Computed values

Calculations on KBeBO3 (space group P21, #4) with r2SCAN+rVV10 yield a min. optical phonon freq. (Γ point) of 125 cm⁻¹ and a highest optical phonon frequency for q → 0 including the nonanalytic term of 1426 cm⁻¹.
Calculations on BiSbSe2S (space group P3m1, #156) with r2SCAN+rVV10 yield a min. optical phonon freq. (Γ point) of 44 cm⁻¹, a highest optical phonon frequency for q → 0 including the nonanalytic term of 253 cm⁻¹ and an average polar-mode frequency ⟨ω⟩ of 60 cm⁻¹.
Calculations on CsInO (space group R3m, #160) with r2SCAN+rVV10 yield a min. optical phonon freq. (Γ point) of 60 cm⁻¹, a highest optical phonon frequency for q → 0 including the nonanalytic term of 419 cm⁻¹, a wavenumber of the lowest infrared-active vibration of 60 cm⁻¹ and a birefringence Δn at zero frequency of 0.97.
Calculations on CaPd2I6 (space group C2/m, #12) with r2SCAN+rVV10 yield a min. optical phonon freq. (Γ point) of 38 cm⁻¹ and a highest optical phonon frequency for q → 0 including the nonanalytic term of 209 cm⁻¹.
With r2SCAN+rVV10, we obtain for SbAsO3 (space group P21/c, #14) a min. optical phonon freq. (Γ point) of 18 cm⁻¹, a highest optical phonon frequency for q → 0 including the nonanalytic term of 880 cm⁻¹ and a smallest eigenvalue of the total (electronic + ionic) static dielectric tensor of 6.57.
With r2SCAN+rVV10, we obtain for Pb3S2I2 (space group R-3m) a min. optical phonon freq. (Γ point) of 30 cm⁻¹, a highest optical phonon frequency for q → 0 including the nonanalytic term of 230 cm⁻¹ and an average polar-mode frequency ⟨ω⟩ of 45 cm⁻¹.
Calculations on Tl2ZnTe2 (space group Ibam, #72) with r2SCAN+rVV10 yield a min. optical phonon freq. (Γ point) of 31 cm⁻¹ and a highest optical phonon frequency for q → 0 including the nonanalytic term of 183 cm⁻¹.
With r2SCAN+rVV10, we obtain for rubidium tetrafluoroborate (space group I41/amd, #141) a min. optical phonon freq. (Γ point) of -23 cm⁻¹ and a highest optical phonon frequency for q → 0 including the nonanalytic term of 1157 cm⁻¹.
Calculations on ZnICl (space group P31, #144) with r2SCAN+rVV10 yield a min. optical phonon freq. (Γ point) of 29 cm⁻¹, a highest optical phonon frequency for q → 0 including the nonanalytic term of 305 cm⁻¹ and an average polar-mode frequency ⟨ω⟩ of 95 cm⁻¹.
With r2SCAN+rVV10, we obtain for HgZn2S3 (space group Imm2, #44) a min. optical phonon freq. (Γ point) of 38 cm⁻¹ and a highest optical phonon frequency for q → 0 including the nonanalytic term of 345 cm⁻¹.
With r2SCAN+rVV10, we obtain for LiSrAlSb2 (space group I-4m2) a min. optical phonon freq. (Γ point) of 71 cm⁻¹, a highest optical phonon frequency for q → 0 including the nonanalytic term of 359 cm⁻¹ and an average polar-mode frequency ⟨ω⟩ of 81 cm⁻¹.
Calculations on LaCuTe2 (space group P3m1, #156) with r2SCAN+rVV10 yield a min. optical phonon freq. (Γ point) of 67 cm⁻¹ and a phonon ω_max of 179 cm⁻¹.
Calculations on Te3SeO8 (space group P21) with r2SCAN+rVV10 yield a min. optical phonon freq. (Γ point) of 45 cm⁻¹, a highest optical phonon frequency for q → 0 including the nonanalytic term of 903 cm⁻¹ and a smallest eigenvalue of the total (electronic + ionic) static dielectric tensor of 17.56.
With r2SCAN+rVV10, we obtain for CsHgBr3 (space group P3121, #152) a min. optical phonon freq. (Γ point) of 23 cm⁻¹, a highest optical phonon frequency for q → 0 including the nonanalytic term of 219 cm⁻¹ and an average polar-mode frequency ⟨ω⟩ of 39 cm⁻¹.
Calculations on K2AuBi (space group Cmcm, #63) with r2SCAN+rVV10 yield a min. optical phonon freq. (Γ point) of 24 cm⁻¹ and a highest optical phonon frequency for q → 0 including the nonanalytic term of 160 cm⁻¹.
With r2SCAN+rVV10, we obtain for Li2SbAsTe4 (space group R-3m, #166) a min. optical phonon freq. (Γ point) of -48 cm⁻¹ and a highest optical phonon frequency for q → 0 including the nonanalytic term of 283 cm⁻¹.
With r2SCAN+rVV10, we obtain for LuOBr (space group P4/nmm) a min. optical phonon freq. (Γ point) of 65 cm⁻¹, a highest optical phonon frequency for q → 0 including the nonanalytic term of 599 cm⁻¹ and a smallest eigenvalue of the total (electronic + ionic) static dielectric tensor of 5.58.
With r2SCAN+rVV10, we obtain for Cs2CuPSe4 (space group C2, #5) a min. optical phonon freq. (Γ point) of 24 cm⁻¹ and a highest optical phonon frequency for q → 0 including the nonanalytic term of 435 cm⁻¹.
Calculations on KCuTe2 (space group P4/mbm) with r2SCAN+rVV10 yield a min. optical phonon freq. (Γ point) of 24 cm⁻¹ and a highest optical phonon frequency for q → 0 including the nonanalytic term of 250 cm⁻¹.
With r2SCAN+rVV10, we obtain for NbSe2I2 (space group P-1, #2) a min. optical phonon freq. (Γ point) of 52 cm⁻¹ and a highest optical phonon frequency for q → 0 including the nonanalytic term of 340 cm⁻¹.
Calculations on PdGa2Se4 (space group I4/m, #87) with r2SCAN+rVV10 yield a min. optical phonon freq. (Γ point) of 84 cm⁻¹, a highest optical phonon frequency for q → 0 including the nonanalytic term of 290 cm⁻¹ and an inverse effective dielectric constant (1/ε∞ − 1/ε_0) of 0.0239.
Calculations on PdPtAgH (space group P3m1, #156) with r2SCAN+rVV10 yield a min. optical phonon freq. (Γ point) of 54 cm⁻¹ and a maximum zone-center phonon frequency without the nonanalytic correction of 513 cm⁻¹.
With r2SCAN+rVV10, we obtain for NaGaTe2 (space group I4/mcm) a min. optical phonon freq. (Γ point) of 65 cm⁻¹ and a highest optical phonon frequency for q → 0 including the nonanalytic term of 233 cm⁻¹.
Calculations on Cs2LiAlCl6 (space group Fm-3m) with r2SCAN+rVV10 yield a min. optical phonon freq. (Γ point) of 65 cm⁻¹, a highest optical phonon frequency for q → 0 including the nonanalytic term of 371 cm⁻¹ and an average polar-mode frequency ⟨ω⟩ of 114 cm⁻¹.
With r2SCAN+U+rVV10, we obtain for Rb2NiFeCl6 (space group P4/mmm, #123) a min. optical phonon freq. (Γ point) of 62 cm⁻¹ and a maximum zone-center phonon frequency without the nonanalytic correction of 277 cm⁻¹.
With r2SCAN+rVV10, we obtain for antimony telluroiodide (space group Pnma, #62) a min. optical phonon freq. (Γ point) of 21 cm⁻¹, a highest optical phonon frequency for q → 0 including the nonanalytic term of 177 cm⁻¹ and an average polar-mode frequency ⟨ω⟩ of 49 cm⁻¹.
With r2SCAN+rVV10, we obtain for calcium phosphide (space group Pnma, #62) a min. optical phonon freq. (Γ point) of 71 cm⁻¹ and a highest optical phonon frequency for q → 0 including the nonanalytic term of 349 cm⁻¹.
With r2SCAN+rVV10, we obtain for Rb2Zn3Te4 (space group C222, #21) a min. optical phonon freq. (Γ point) of 52 cm⁻¹ and a highest optical phonon frequency for q → 0 including the nonanalytic term of 202 cm⁻¹.
Calculations on YRh2Zn3 (space group Pmma) with GGA-PBEsol yield a min. optical phonon freq. (Γ point) of -39 cm⁻¹ and a maximum zone-center phonon frequency without the nonanalytic correction of 289 cm⁻¹.
With r2SCAN+D4, we obtain for TeS (space group P3221, #154) a min. optical phonon freq. (Γ point) of 58 cm⁻¹ and a highest optical phonon frequency for q → 0 including the nonanalytic term of 303 cm⁻¹.
Calculations on α-zirconium nitride iodide (space group Pmmn, #59) with r2SCAN+D4 yield a min. optical phonon freq. (Γ point) of 38 cm⁻¹ and a highest optical phonon frequency for q → 0 including the nonanalytic term of 665 cm⁻¹.
Calculations on AcTeBr (space group Pmmn, #59) with r2SCAN+D4 yield a min. optical phonon freq. (Γ point) of -17 cm⁻¹ and a highest optical phonon frequency for q → 0 including the nonanalytic term of 166 cm⁻¹.